DFT results

hexagonal GaN, (Zn_Ga–V_Ga) defect complex by HSE06 (remark: Zn_Ga–v_Ga can rearrange into a lower defect) -> association energy for Fermi energy at mid-gap (energy released on pairing) -0.09 eV